| formula | symmetry | method | result |
|---|---|---|---|
| SrAl2O(BO3)2 | R32 | DFT-r2SCAN | band gap pressure coefficient 34.0 meV/GPa; calculated band gap volume deformation potential -3.46 eV; calculated direct-gap volume deformation potential aV -3.54 eV; bulk modulus −V(∂P/∂V) 102 GPa |
| Sc₈Ge₃PS₄ | R3̄m, #166 | DFT-r2SCAN | N(EF) 0.20 per eV per atom |
| Hf₂V₃Ru | P6₃/mmc, #194 | DFT-r2SCAN | unscreened free-electron (Drude) plasma energy 2.73 eV; lowest unscreened intraband plasma energy over electric-field directions 2.15 eV; energy of the lowest-lying plasmon 9.64 eV; −Re(ε)/Im(ε) at a wavelength of 633 nm 0.22; solar absorptance at zero transmittance 37 %; visible transmittance T_vis at a film thickness of 10 nm 17 % |
| CrMnGaC | P6₃mc, #186 | DFT-r2SCAN | ε2 at 3 eV excluding the intraband (Drude) term 15; ε2 at 5 eV excluding the intraband (Drude) term 15 |